| Compound | Space group | Method | Result |
|---|---|---|---|
| PdNi2 | P-3m1, #164 | EAM (force field) | unit cell volume 37.44 Å³; number of formula units Z 1 |
| CoIrO3 | P-421m, #113 | r2SCAN+U | cell volume 881.6 Å³; number of formula units Z 16; volume per atom 11.02 Å³ |
| zinc blende boron phosphide | - | LDA | unit cell volume (8 atoms) 90.71 Å³; volume per atom 11.34 Å³ |
| La2Ti3O9 | P21/m, #11 | r2SCANh | unit cell volume (Z = 2) 343.3 Å³ |